{"compound": "YCaH4", "space_group": "P4/mmm", "system": "reaction: release_H2", "method": "the RPA on a reaction (on r²SCAN's orbitals)", "ΔE_RPA for H2 evolution [eV per molecule]": 1.63}